When intermetallic Ba8AgZn2 (C2/m, no. 12) is calculated with DFT (r2SCAN), the net magnetic moment is 0.08 μB per atom. When rhombohedral double perovskite Ba2LaIrO6 is calculated with DFT (r2SCAN), the net magnetic moment is 0.20 μB per atom. We ran hybrid DFT (HSE06) on Bi16TiO19(SO3)7 (P1) and found that its net magnetic moment is 0.00 μB per atom. We ran DFT (r2SCAN) on Ti3Fe4Si4 (titanium iron silicide) (Immm, no. 71) and found that its net magnetic moment is 0.00 μB per atom. We ran DFT (r2SCAN) on CrBiTe2 (chromium bismuth telluride) (R-3m, no. 166) and found that its net magnetic moment is 0.00 μB per atom. When intermetallic CoCu5Pd3 (Imm2, no. 44) is calculated with DFT (r2SCAN), the net magnetic moment is 0.28 μB per atom. When Ti5Be2B8 (titanium beryllium boride) (Cmmm, no. 65) is calculated with DFT (r2SCAN), the net magnetic moment is 0.00 μB per atom. We ran DFT (PBEsol) on intermetallic Co3Cu (I4/mmm, no. 139) and found that its net magnetic moment is 1.24 μB per atom. When Cu5GaO4 (copper gallium oxide) (P-3m1, no. 164) is calculated with DFT (r2SCAN), the net magnetic moment is 0.00 μB per atom. We ran DFT (r2SCAN) on BiAlCl6 (bismuth aluminum chloride) (R3, no. 146) and found that its net magnetic moment is 0.00 μB per atom. When Cs2CeInBr6 (cesium cerium indium bromide) (Pmmn, no. 59) is calculated with r²SCAN+U, the net magnetic moment is 0.10 μB per atom. We ran DFT (r2SCAN) on Na2Ag5CuO8 (sodium silver copper oxide) (P-4m2, no. 115) and found that its net magnetic moment is 0.00 μB per atom. When Rb2GeS3 (C2/m) is calculated with r²SCAN+rVV10, the net magnetic moment is 0.00 μB per atom. When Na2FeIrO6 (sodium iron iridium oxide) (Cm, no. 8) is calculated with r²SCAN+U, the net magnetic moment is 0.00 μB per atom. We ran DFT (PBEsol) on beta-WSi2 and found that its net magnetic moment is 0.00 μB per atom. We ran DFT (PBEsol) on Hf2CrN3 (hafnium chromium nitride) (Immm, no. 71) (+0.75% biaxial strain in the (001) plane) and found that its net magnetic moment is 0.36 μB per atom.